Calculated properties

rhombohedral Ca2ZnSO6 [R-3, rhombohedral] by hybrid DFT (HSE06) => unit cell volume (hexagonal axes) 302.5 Å³, number of formula units Z 3, volume per atom 10.08 Å³
hexagonal ZrCuSi [P63/mmc, hexagonal] by hybrid DFT (HSE06) => unit-cell volume (6 atoms) 94.19 Å³